Calculated properties

Mg2Pd3Pt3 [Pmmm, No. 47] by DFT-r2SCAN => states at Fermi level with spin-orbit coupling 1.00 per eV per atom
Y3Au7Sn3 [P63/m, No. 176] by DFT-r2SCAN => states at Fermi level with spin-orbit coupling 0.38 per eV per atom
HfZrNi [Cm, No. 8] by DFT-r2SCAN => states at Fermi level with spin-orbit coupling 0.91 per eV per atom, cohesive energy with spin-orbit coupling 5.69 eV/atom
Sc3Zr3MnTe2 [P-62m, No. 189] by DFT-r2SCAN => states at Fermi level with spin-orbit coupling 0.64 per eV per atom